Calculated properties

compound & symmetry & system & theory & remark & result \\
\hline
CsNi(CN)$_2$Br & #139 & - & DFT-r2SCAN & - & mean Bader effective charge Q$_B$ of Cs 0.88 e; mean Bader effective charge Q$_B$ of Ni 1.04 e; mean Bader effective charge Q$_B$ of C 0.85 e; mean Bader effective charge Q$_B$ of N -1.46 e; mean Bader effective charge Q$_B$ of Br -0.68 e \\
Ti$_3$Fe$_2$Co intermetallic & #123 & - & DFT-r2SCAN & - & rigidity modulus 85.2 GPa; elastic modulus (E) 211 GPa; Poisson's ratio σ 0.24; theoretical density 6.61 g/cm³; bulk modulus −V(∂P/∂V) 134 GPa; universal anisotropy factor A$_U$ 0.04 \\
cubic CoSi$_2$(111)/trigonal HfS$_2$(0001) & - & - & r2SCAN+rVV10 & this method failed a lab check: work of separation & ideal work of separation 0.55 J/m² \\
MoC & P63/mmc & - & PET-OMat-S (machine-learned potential) & - & bulk elastic modulus 336 GPa \\
Ga$_2$HfCl$_4$F$_2$ & #12 & - & r2SCAN+rVV10 shifted to the HSE06 gap & - & refractive index n (λ → ∞) 1.95; optical dielectric constant 3.80; optical constant n at 589 nm 2.01; Δn (long-wavelength limit) 0.263; birefringence at 589 nm 0.310; Abbe number V$_d$ 21 \\
La2IrPd3In2 & P3m1 & - & DFT-r2SCAN & - & Fermi-level density of states g(E$_F$) in the presence of SOC 0.45 per eV per atom \\
TiRhIr$_2$ intermetallic & #123 & - & DFT-r2SCAN & - & CIELAB lightness L* 84; CIELAB a* (+ red, − green) -1; b* value -3; C*$_{ab}$ 3 \\
a-FeCoBP (atomic ratio Fe:Co:B:P = 75:5:10:10) & - & - & DFT-r2SCAN & a learned potential made the glass & mass per unit volume 7.28 g/cm³ \\
Cs$_2$InAmI$_6$ (cesium indium americium iodide) & #225 & - & r2SCAN+rVV10 & - & distance between the nearest americium and iodine atoms 3.10 angstrom; distance between the nearest indium and iodine atoms 3.12 angstrom; distance between the nearest cesium and iodine atoms 4.40 angstrom \\
ordered NiGa$_{0.75}$Al$_{0.25}$ & #123 & - & DFT-r2SCAN & - & ΔH$_f$ -0.4 eV atom⁻¹ \\
GaRhS$_3$ (gallium rhodium sulfide) & #62 & holes & r2SCAN + SOC & - & maximum PF/τ at 300 K 17 ×10¹⁰ W/(m K² s); maximum PF/τ at 600 K 34 ×10¹⁰ W/(m K² s); maximum PF/τ at 900 K 47 ×10¹⁰ W/(m K² s) \\
La$_4$S$_2$TeSeH$_4$ & #12 & - & DFT-HSE06 & - & ΔH$_f$ -1.7 eV atom⁻¹ \\
tetragonal SrNb$_4$O$_6$(001)/cubic CdS(100) & - & - & r2SCAN+rVV10 & - & shortest distance across the interface 2.29 angstrom; interface dipole Δ -2.30 eV \\
Mg3Pd6Pt & P21/m & - & DFT-r2SCAN & - & avg. Bader vol. (Mg) 5.5 Å^3; avg. Bader vol. (Pd) 19.8 Å^3; avg. Bader vol. (Pt) 18.8 Å^3 \\
TbMoO₄F & P2₁/c, no. 14 & at 600 K & DFT-r2SCAN & - & lattice contribution to the thermal conductivity parallel to a 1.5 W/(m·K); lattice thermal conductivity along the b axis 1.3 W/(m·K); lattice part of the thermal conductivity along c 1.6 W/(m·K) \\
NbTe2 & R3m & - & r2SCAN+D4 & the magnetic order is undecided & total magnetic moment per atom 0.3 Bohr magnetons per atom \\
Bi$_3$GaTe$_6$ (bismuth gallium telluride) & #36 & - & r2SCAN+rVV10 shifted to the HSE06 gap & - & a-axis refractive index at 589 nm 5.01; b-axis refractive index at 589 nm 5.28; refractive index along the c axis at 589 nm 5.21 \\
LaAgMgTe$_3$ (lanthanum silver magnesium telluride) & #11 & - & r2SCAN+rVV10 & - & volume per atom 29 Å3/atom \\
hexagonal Th$_2$Co$_7$ & - & - & DFT-r2SCAN & - & total magnetic moment per atom 0.9 Bohr magnetons per atom \\
Er2BiN2 & I4/mmm & - & DFT-HSE06 & - & total magnetic moment per atom 1.2 Bohr magnetons per atom \\
Zn$_4$P$_6$N$_{12}$S & #217 & neutral vacant Zn site (Va$_{Zn}$), Zn-rich growth conditions & DFT-r2SCAN & - & defect formation energy without geometry optimisation 6.16 eV; net magnetic moment change Δμ 2 μ_B \\
Rb$_2$TlCaBr$_5$ (rubidium thallium calcium bromide) & #123 & - & r2SCAN+rVV10 & - & calculated bandgap 3.6 eV \\
Y$_2$MgAu$_3$Al$_4$ intermetallic & #115 & - & DFT-r2SCAN & - & reflectance at 450 nm 46 %; reflectance at 550 nm 45 %; reflectance at 633 nm 45 %; reflectance at 650 nm 46 % \\
Ca4AuInPb2 & R-3m & - & DFT-r2SCAN & - & width of the energy range where the principal components of Re ε differ in sign 0.00 eV; interband ε$_2$ averaged over 800–2500 nm 60 \\